DFT results

orthorhombic cerium monosilicide (Pnma, No. 62) by r2SCAN → cell volume (8 atoms) 195.6 Å³, volume per atom 24.45 Å³
tetragonal BaCuTeF (P4/nmm, No. 129) by r2SCAN+rVV10 → unit cell volume 180.2 Å³, number of atoms in the cell 8
trigonal HfTi3AlN3 (hafnium titanium aluminum nitride) (P-3m1, No. 164) by PET-OMat-S (machine-learned potential) → unit-cell volume (Z = 2) 192.5 Å³
rhombohedral HgCd3S2Se2 (R3m, No. 160) by PBEsol → unit cell volume (hexagonal axes) 639.9 Å³, number of formula units Z 3
rhombohedral LuCr2Mo5O12 (lutetium chromium molybdenum oxide) (R3, No. 146) by r2SCAN+U → volume of the unit cell (hexagonal axes) 696.0 Å³, number of atoms in the cell 60
Mn3Fe2 (P4/mmm) by PBEsol → cell volume 106.7 Å³, number of atoms in the cell 10
Ti3Co (Pm-3n) by PBE → volume of the conventional unit cell 119.0 Å³, number of formula units Z 2
rhombohedral La6TeO12 (R-3, No. 148) by r2SCAN → volume of the unit cell (hexagonal axes, 57 atoms) 921.7 Å³
hexagonal Fe6Ge2B (P-62m, No. 189) by r2SCAN → unit-cell volume (Z = 1) 102.4 Å³
trigonal RbAgMoCl6 (rubidium silver molybdenum chloride) (P312, No. 149) by r2SCAN+U+rVV10 → cell volume V (Z = 1) 271.9 Å³
rhombohedral Sb (R-3m) by r2SCAN → volume of the unit cell (hexagonal axes) 189.5 Å³, number of atoms in the cell 6
monoclinic In5GaN2As4 (Cm, No. 8) by GAM → cell volume (24 atoms) 598.3 Å³
orthorhombic In3NAs2 (Imm2, No. 44) by PBEsol → unit cell volume 278.5 Å³, number of formula units Z 2, volume per atom 23.21 Å³
TiNb4CN4 (C2/m) by PBEsol → volume of the unit cell (20 atoms) 207.7 Å³
orthorhombic KMg2F5 (potassium magnesium fluoride) (Immm, No. 71) by PET-MAD-S 1.6 (machine-learned potential) → cell volume 183.9 Å³, number of formula units Z 2
Pt5Hg4Bi4 (R-3m) by r2SCAN → cell volume (hexagonal axes, 39 atoms) 909.1 Å³, volume per atom 23.31 Å³
monoclinic intermetallic AgCuAl4 (C2/m, No. 12) by PBEsol → volume of the conventional unit cell (12 atoms) 184.1 Å³, volume per atom 15.34 Å³
orthorhombic intermetallic La2NiSn (Pnma, No. 62) by r2SCAN → cell volume (Z = 4) 450.3 Å³, volume per atom 28.14 Å³
Bi2TeO6 (Cmce) by r2SCAN+rVV10 → unit cell volume (36 atoms) 476.6 Å³
orthorhombic Si6C5Sn (Pmm2, No. 25) by MACE-MPA-0 (machine-learned potential) → volume of the conventional unit cell (Z = 1) 148.4 Å³, volume per atom 12.37 Å³
HgSe (I4/m) by r2SCAN+rVV10 → cell volume 498.7 Å³, number of atoms in the cell 16
cubic Ba3Cu3Ge20 (barium copper germanide) (Pm-3n, No. 223) by r2SCAN → volume of the conventional unit cell 1193 Å³, number of atoms in the cell 52
Mn3Ta2O8 (I41/a) by r2SCAN+U → cell volume (104 atoms) 1249 Å³, volume per atom 12.01 Å³
tetragonal AgPb2Nb3O10 (silver lead niobium oxide) (I41/amd, No. 141) by r2SCAN → unit-cell volume 1778 Å³, number of atoms in the cell 128
YVSe4 (I41/a) by HSE06 → volume of the unit cell (Z = 4) 596.8 Å³, volume per atom 24.87 Å³
rhombohedral Si4GeSn3 (R3m, No. 160) by PBEsol → unit cell volume (hexagonal axes) 606.4 Å³, number of atoms in the cell 24, volume per atom 25.27 Å³
orthorhombic intermetallic V11Co (Immm, No. 71) by PET-OMat-S (machine-learned potential) → cell volume (Z = 2) 314.4 Å³, volume per atom 13.10 Å³
hexagonal intermetallic HfTi2 (P-6m2, No. 187) by PBEsol → conventional cell volume 54.35 Å³, number of atoms in the cell 3
rhombohedral manganese(II) oxide (R-3m, No. 166) by PBEsol → unit cell volume (hexagonal axes) 62.46 Å³, number of formula units Z 3, volume per atom 10.41 Å³
tetragonal intermetallic MgTi4Co5 (P4/mmm, No. 123) by r2SCAN → cell volume V 134.5 Å³, number of formula units Z 1
orthorhombic K2Cu2SSe (Amm2, No. 38) by MACE-MPA-0+D3(BJ) (machine-learned potential) → unit cell volume 327.6 Å³, number of atoms in the cell 12, volume per atom 27.30 Å³
cubic intermetallic Pd4Mg3In5 (P-43m, No. 215) by PET-OMat-S (machine-learned potential) → unit cell volume 264.3 Å³, number of formula units Z 1, volume per atom 22.02 Å³